BaGeF₄ [P4/nmm, tetragonal]; r2SCAN+rVV10; CBM effective mass 0.74 m0
SrBiO3 [R-3]; DFT-r2SCAN; CBM effective mass 0.37 m0
PuOF [P4/nmm, tetragonal]; DFT-r2SCAN; CBM effective mass 8.00 m0
Zr₂Br₃Cl₃ [P6̄2m, hexagonal]; r2SCAN+rVV10; CBM effective mass 2.20 m0
BaNa₂HfSe₃S [Cm, monoclinic]; DFT-HSE06; CBM effective mass 0.93 m0
InAl4Se7 [Pmn21]; r2SCAN+rVV10; CBM effective mass 8.00 m0
SiH₃Cl [Cmc2₁, orthorhombic], at p = 1 GPa; rev-vdW-DF2; CBM effective mass 0.68 m0
AuIrS₄ [P2/m, monoclinic]; DFT-r2SCAN; CBM effective mass 0.54 m0